DFT-r2SCAN run on Zn3Ga4Al2 (space group P3m1, No. 156) finished: ΔE_hull = 126 meV/atom, cohesive energy per atom = 2.42 eV per atom, electronic density of states at the Fermi level N(EF) = 0.34 per eV per atom, Sommerfeld constant without mass enhancement = 7.29 mJ/(mol K²), calculated density = 5.90 g/cm^3
r2SCAN+rVV10 run on Fr2Al2Sb3 (space group C2/m, No. 12) finished: ΔE_hull = 31 meV/atom, electronic density of states at the Fermi level N(EF) = 0.22 per eV per atom, Sommerfeld constant without mass enhancement = 3.64 mJ/(mol K²), calculated density = 5.50 g/cm^3, formation energy with SOC = -0.380 eV per atom
DFT-r2SCAN run on Hf3Co6Ga2 (space group Im-3m, No. 229) finished: ΔE_hull = 95 meV/atom, cohesive energy per atom = 5.15 eV per atom, electronic density of states at the Fermi level N(EF) = 1.10 per eV per atom, Sommerfeld constant without mass enhancement = 28.5 mJ/(mol K²), calculated density = 11.07 g/cm^3, formation energy with SOC = -0.321 eV per atom
DFT-r2SCAN run on RhPt3Bi4 (space group P2/m, No. 10) finished: ΔE_hull = 5 meV/atom, cohesive energy per atom = 4.20 eV per atom, electronic density of states at the Fermi level N(EF) = 0.44 per eV per atom, Sommerfeld constant without mass enhancement = 8.32 mJ/(mol K²), calculated density = 14.04 g/cm^3, formation energy with SOC = -0.138 eV per atom
DFT-r2SCAN run on Fe2Pt (space group C2/m) finished: ΔE_hull = 43 meV/atom, cohesive energy per atom = 5.21 eV per atom, electronic density of states at the Fermi level N(EF) = 0.61 per eV per atom, Sommerfeld constant without mass enhancement = 4.35 mJ/(mol K²), calculated density = 12.66 g/cm^3, formation energy with SOC = -0.202 eV per atom
DFT-r2SCAN run on Sr2MgRhZn6 (space group R-3m, No. 166) finished: ΔE_hull = 70 meV/atom, cohesive energy per atom = 2.21 eV per atom, electronic density of states at the Fermi level N(EF) = 0.51 per eV per atom, Sommerfeld constant without mass enhancement = 11.9 mJ/(mol K²), calculated density = 5.33 g/cm^3
DFT-r2SCAN run on Ba2Pd2Au (space group Immm, No. 71) finished: ΔE_hull = 37 meV/atom, cohesive energy per atom = 3.81 eV per atom, electronic density of states at the Fermi level N(EF) = 0.43 per eV per atom, Sommerfeld constant without mass enhancement = 5.05 mJ/(mol K²), calculated density = 8.59 g/cm^3, formation energy with SOC = -0.664 eV per atom
DFT-r2SCAN run on Y5TiP6 (space group C2/m) finished: ΔE_hull = 73 meV/atom, cohesive energy per atom = 5.51 eV per atom, electronic density of states at the Fermi level N(EF) = 0.22 per eV per atom, Sommerfeld constant without mass enhancement = 6.1 mJ/(mol K²), calculated density = 4.37 g/cm^3
DFT-r2SCAN run on SrMgPt2Al2 (space group P-3m1, No. 164) finished: ΔE_hull = 0.0 meV/atom, cohesive energy per atom = 4.61 eV per atom, electronic density of states at the Fermi level N(EF) = 0.45 per eV per atom, Sommerfeld constant without mass enhancement = 6.30 mJ/(mol K²), calculated density = 7.54 g/cm^3, formation energy with SOC = -0.921 eV per atom
DFT-r2SCAN run on Sr3RuO6 (space group P1) finished: ΔE_hull = 0.0 meV/atom, cohesive energy per atom = 5.23 eV per atom, electronic density of states at the Fermi level N(EF) = 0.16 per eV per atom, Sommerfeld constant without mass enhancement = 3.9 mJ/(mol K²), calculated density = 5.47 g/cm^3
DFT-r2SCAN run on Ti3In3Al2 (space group P-62m) finished: ΔE_hull = 79 meV/atom, cohesive energy per atom = 3.82 eV per atom, electronic density of states at the Fermi level N(EF) = 0.63 per eV per atom, Sommerfeld constant without mass enhancement = 11.84 mJ/(mol K²), calculated density = 6.06 g/cm^3
r2SCAN+rVV10 run on Bi (space group C2/m, No. 12) finished: ΔE_hull = 66 meV/atom, cohesive energy per atom = 2.48 eV per atom, electronic density of states at the Fermi level N(EF) = 0.51 per eV per atom, Sommerfeld constant without mass enhancement = 1.20 mJ/(mol K²), calculated density = 10.47 g/cm^3, formation energy with SOC = 0.068 eV per atom [expt.: Bi (R-3m): cohesive energy 210 kJ/mol (atomization enthalpy at 0 K), Sommerfeld coefficient 0.008 mJ/(mol K²); Bi (native bismuth, R-3m): density 9.8 g/cm³]
DFT-r2SCAN run on La4Sn2N (space group I4/mmm, No. 139) finished: ΔE_hull = 30 meV/atom, cohesive energy per atom = 4.93 eV per atom, electronic density of states at the Fermi level N(EF) = 0.67 per eV per atom, Sommerfeld constant without mass enhancement = 11.13 mJ/(mol K²), calculated density = 6.31 g/cm^3, formation energy with SOC = -1.069 eV per atom
DFT-r2SCAN run on TiCuAgZn (space group F-43m, No. 216) finished: ΔE_hull = 122 meV/atom, cohesive energy per atom = 3.27 eV per atom, electronic density of states at the Fermi level N(EF) = 0.44 per eV per atom, Sommerfeld constant without mass enhancement = 4.12 mJ/(mol K²), calculated density = 8.08 g/cm^3
r2SCAN+rVV10 run on Sr3Pd (space group Cmcm) finished: ΔE_hull = 14 meV/atom, cohesive energy per atom = 2.89 eV per atom, electronic density of states at the Fermi level N(EF) = 0.46 per eV per atom, Sommerfeld constant without mass enhancement = 4.36 mJ/(mol K²), calculated density = 3.96 g/cm^3
r2SCAN+rVV10 run on Ba2AuI (space group R3m, No. 160) finished: ΔE_hull = 12 meV/atom, cohesive energy per atom = 3.63 eV per atom, electronic density of states at the Fermi level N(EF) = 0.17 per eV per atom, Sommerfeld constant without mass enhancement = 1.60 mJ/(mol K²), calculated density = 6.05 g/cm^3, formation energy with SOC = -1.194 eV per atom
DFT-r2SCAN run on HfNb4Mn5 (space group P4/mmm, No. 123) finished: ΔE_hull = 94 meV/atom, cohesive energy per atom = 4.81 eV per atom, electronic density of states at the Fermi level N(EF) = 0.33 per eV per atom, Sommerfeld constant without mass enhancement = 7.7 mJ/(mol K²), calculated density = 9.48 g/cm^3, formation energy with SOC = 0.008 eV per atom
DFT-r2SCAN run on GdCoGa5 (space group P4/mmm, No. 123) finished: ΔE_hull = 0.0 meV/atom, cohesive energy per atom = 3.71 eV per atom, electronic density of states at the Fermi level N(EF) = 0.27 per eV per atom, Sommerfeld constant without mass enhancement = 4.41 mJ/(mol K²), calculated density = 7.83 g/cm^3
r2SCAN+rVV10 run on BaZnAl (space group Cmcm, No. 63) finished: ΔE_hull = 52 meV/atom, cohesive energy per atom = 2.78 eV per atom, electronic density of states at the Fermi level N(EF) = 0.50 per eV per atom, Sommerfeld constant without mass enhancement = 3.54 mJ/(mol K²), calculated density = 4.14 g/cm^3
DFT-r2SCAN run on Rh2SnAs (space group P21/c, No. 14) finished: ΔE_hull = 0.0 meV/atom, cohesive energy per atom = 4.83 eV per atom, electronic density of states at the Fermi level N(EF) = 0.18 per eV per atom, Sommerfeld constant without mass enhancement = 1.72 mJ/(mol K²), calculated density = 9.83 g/cm^3, formation energy with SOC = -0.575 eV per atom
DFT-r2SCAN run on Mg6GaAl2 (space group C2/c, No. 15) finished: ΔE_hull = 65 meV/atom, cohesive energy per atom = 2.25 eV per atom, electronic density of states at the Fermi level N(EF) = 0.37 per eV per atom, Sommerfeld constant without mass enhancement = 7.83 mJ/(mol K²), calculated density = 2.42 g/cm^3
DFT-r2SCAN run on Sc2FeIn8 (space group P4/mmm) finished: ΔE_hull = 33 meV/atom, cohesive energy per atom = 3.16 eV per atom, electronic density of states at the Fermi level N(EF) = 0.41 per eV per atom, Sommerfeld constant without mass enhancement = 10.6 mJ/(mol K²), calculated density = 7.29 g/cm^3
DFT-r2SCAN run on Y10In3Bi3 (space group P-62m) finished: ΔE_hull = 0.0 meV/atom, cohesive energy per atom = 4.19 eV per atom, electronic density of states at the Fermi level N(EF) = 0.42 per eV per atom, Sommerfeld constant without mass enhancement = 15.7 mJ/(mol K²), calculated density = 6.59 g/cm^3, formation energy with SOC = -0.724 eV per atom
DFT-r2SCAN run on Mg2Pd4SnBi (space group R-3m) finished: ΔE_hull = 43 meV/atom, cohesive energy per atom = 3.73 eV per atom, electronic density of states at the Fermi level N(EF) = 0.33 per eV per atom, Sommerfeld constant without mass enhancement = 6.16 mJ/(mol K²), calculated density = 9.48 g/cm^3, formation energy with SOC = -0.527 eV per atom
DFT-r2SCAN run on MgFe4Sn6 (space group I-42m, No. 121) finished: ΔE_hull = 172 meV/atom, cohesive energy per atom = 3.49 eV per atom, electronic density of states at the Fermi level N(EF) = 0.42 per eV per atom, Sommerfeld constant without mass enhancement = 10.9 mJ/(mol K²), calculated density = 7.31 g/cm^3, formation energy with SOC = 0.138 eV per atom
DFT-r2SCAN run on WTeS (space group F-43m, No. 216) finished: ΔE_hull = 78 meV/atom, cohesive energy per atom = 4.83 eV per atom, electronic density of states at the Fermi level N(EF) = 0.68 per eV per atom, Sommerfeld constant without mass enhancement = 4.77 mJ/(mol K²), calculated density = 8.38 g/cm^3, formation energy with SOC = -0.431 eV per atom
DFT-r2SCAN run on Zn15Ga (space group P-6m2, No. 187) finished: ΔE_hull = 18 meV/atom, cohesive energy per atom = 1.54 eV per atom, electronic density of states at the Fermi level N(EF) = 0.20 per eV per atom, Sommerfeld constant without mass enhancement = 7.4 mJ/(mol K²), calculated density = 7.39 g/cm^3
DFT-r2SCAN run on ZrPt2Au (space group I-4m2, No. 119) finished: ΔE_hull = 53 meV/atom, cohesive energy per atom = 6.00 eV per atom, electronic density of states at the Fermi level N(EF) = 0.27 per eV per atom, Sommerfeld constant without mass enhancement = 2.56 mJ/(mol K²), calculated density = 16.7 g/cm^3, formation energy with SOC = -0.867 eV per atom
DFT-r2SCAN run on Ca2Zn7 (space group R-3m, No. 166) finished: ΔE_hull = 6 meV/atom, cohesive energy per atom = 1.88 eV per atom, electronic density of states at the Fermi level N(EF) = 0.31 per eV per atom, Sommerfeld constant without mass enhancement = 6.48 mJ/(mol K²), calculated density = 5.56 g/cm^3
DFT-r2SCAN run on HfSe (space group P-6m2, No. 187) finished: ΔE_hull = 0.0 meV/atom, cohesive energy per atom = 5.78 eV per atom, electronic density of states at the Fermi level N(EF) = 0.06 per eV per atom, Sommerfeld constant without mass enhancement = 0.30 mJ/(mol K²), calculated density = 11.06 g/cm^3, formation energy with SOC = -1.329 eV per atom
DFT-r2SCAN run on HfNb2Al2 (space group P4/mbm, No. 127) finished: ΔE_hull = 50 meV/atom, cohesive energy per atom = 5.66 eV per atom, electronic density of states at the Fermi level N(EF) = 0.56 per eV per atom, Sommerfeld constant without mass enhancement = 6.60 mJ/(mol K²), calculated density = 7.79 g/cm^3, formation energy with SOC = -0.381 eV per atom
DFT-r2SCAN run on TiNiPd3 (space group C2/m) finished: ΔE_hull = 97 meV/atom, cohesive energy per atom = 4.76 eV per atom, electronic density of states at the Fermi level N(EF) = 0.54 per eV per atom, Sommerfeld constant without mass enhancement = 6.40 mJ/(mol K²), calculated density = 10.06 g/cm^3